{"compound": "Hg3SnZnTe5", "space_group": "R3m", "method": "MS0", "remark": "doubtful", "electronic density of states near the Fermi level (within about 0.2 eV) [states/eV per atom]": 0.312}
{"compound": "Si5C2Ge3", "space_group": "R3m", "method": "SOGGA", "electronic density of states near the Fermi level (within about 0.2 eV) [states/eV per atom]": 0.137}
{"compound": "CaPt2As", "space_group": "No. 122", "method": "BEEF-vdW", "electronic density of states near the Fermi level (within about 0.2 eV) [states/eV per atom]": 0.392}
{"compound": "LaPdCuSn2", "space_group": "No. 11", "method": "PBEsol", "electronic density of states near the Fermi level (within about 0.2 eV) [states/eV per atom]": 0.466, "shear modulus (VRH average) [GPa]": 29.45, "isotropic Young's modulus in the Voigt–Reuss–Hill (VRH) scheme [GPa]": 80.07, "Poisson's ratio (Hill)": 0.360, "polycrystalline longitudinal sound velocity [km/s]": 3.991, "transverse sound velocity vt of the polycrystalline aggregate [km/s]": 1.869}
{"compound": "Co2AgNi", "space_group": "No. 123", "method": "SOGGA11", "electronic density of states near the Fermi level (within about 0.2 eV) [states/eV per atom]": 1.643, "spin polarization near the Fermi level [%]": -79.61, "maximum site-projected spin moment [μ_B]": 1.786, "magnetocrystalline anisotropy energy E_MCA (positive favors an easy axis) [meV/atom]": 0.125, "magnetocrystalline anisotropy energy density (positive for an easy axis) [MJ/m³]": 1.512, "orbital moment of the most magnetic element [μ_B]": 0.127}
{"compound": "Rh2In3", "space_group": "No. 164", "method": "r²SCAN+rVV10", "electronic density of states near the Fermi level (within about 0.2 eV) [states/eV per atom]": 0.609}
{"compound": "MgV4GaC2", "space_group": "No. 187", "method": "N12", "electronic density of states near the Fermi level (within about 0.2 eV) [states/eV per atom]": 0.548}
{"compound": "Sr2NiSi3", "space_group": "No. 25", "method": "WC", "electronic density of states near the Fermi level (within about 0.2 eV) [states/eV per atom]": 0.404}
{"compound": "Mn2Fe", "space_group": "No. 15", "system": "(001) surface plane, 7.8 Å film", "method": "r²SCAN+rVV10", "electronic density of states near the Fermi level (within about 0.2 eV) [states/eV per atom]": 1.018}
{"compound": "LaCu2Au", "space_group": "No. 123", "method": "r²SCAN+D3(BJ)-ATM+SOC", "electronic density of states near the Fermi level (within about 0.2 eV) [states/eV per atom]": 0.579, "average electron speed at the Fermi level [10⁵ m/s]": 4.851}
{"compound": "ScAu2Zn", "space_group": "No. 225", "system": "(110) surface plane, 9.2 Å film", "method": "r²SCAN", "remark": "doubtful", "electronic density of states near the Fermi level (within about 0.2 eV) [states/eV per atom]": 0.512}
{"compound": "HfPdSb", "space_group": "No. 189", "system": "+0.5% biaxial strain in the (0001) plane", "method": "PBEsol", "electronic density of states near the Fermi level (within about 0.2 eV) [states/eV per atom]": 0.744, "E_strain [meV/atom]": 0.336, "mean biaxial stress (tension positive) [GPa]": 0.741}
{"compound": "Fe3PtNi4", "space_group": "No. 12", "system": "-4.5% biaxial strain in the (010) plane, other dimensions held", "method": "r²SCAN", "electronic density of states near the Fermi level (within about 0.2 eV) [states/eV per atom]": 0.500, "spin polarization near the Fermi level [%]": -46.95, "maximum site-projected spin moment [μ_B]": 2.916}
{"compound": "CaPdCu", "space_group": "Imma", "method": "HSE12s", "electronic density of states near the Fermi level (within about 0.2 eV) [states/eV per atom]": 0.264}
{"compound": "TaCrSiC3", "space_group": "No. 156", "method": "PBEsol", "electronic density of states near the Fermi level (within about 0.2 eV) [states/eV per atom]": 0.310, "spin polarization near the Fermi level [%]": 39.54, "maximum site-projected spin moment [μ_B]": 1.256}
{"compound": "BaPdZn2Si", "space_group": "No. 107", "system": "+3% shear strain between [110] and [001]", "method": "LDA", "electronic density of states near the Fermi level (within about 0.2 eV) [states/eV per atom]": 0.462}